Simulation summary

formula & space group & case & functional & result \\
\hline
Sb4SSeTe4 & R3m & - & rev-vdW-DF2 & formation energy -0.2 eV atom⁻¹ \\
Cr₆PdGa₄ & Cmc2₁, orthorhombic & (100)-oriented surface & r²SCAN & surface formation energy 1.5 J/m2 \\
defect chalcopyrite HgAl₂Te₄ & - & - & r²SCAN+rVV10 & minimum aluminum–tellurium bond distance d_min 2.63 Å; minimum mercury–tellurium bond distance d_min 2.83 Å \\
CaSn₀.₇₅Rh₀.₂₅O₃ & Pnma, orthorhombic & random alloy & r²SCAN & formation energy -2.3 eV atom⁻¹ \\